formula, symmetry, functional, remark, −ΔE for reaction with Mg(s) [eV per Mg atom]
Ga4GeSb2Se, I-42m, r2SCAN+rVV10, the crystal is unstable, 1.80
rhombohedral CdGa4As4S, R3m, r2SCAN+rVV10, the crystal is unstable, 1.90
orthorhombic HoCoNi2Be2, Cmmm, r²SCAN, the crystal is unstable, 0.22